DFT results

compound	symmetry	measured	method	entropy at 298.15 K [J/(mol K)]
Al₂AsSb	R3m, rhombohedral	-	PET-OMAD-S (machine-learned potential)	121.92
Al3AsSb2	P3m1	-	PBEsol	190.68
Os₂B₃	P6₃/mmc, hexagonal	-	PBEsol	77.75
hcp strontium (Sr)	-	Sr (Fm-3m): standard entropy = 54.4 J/(mol K) (298 K)	LDA	53.66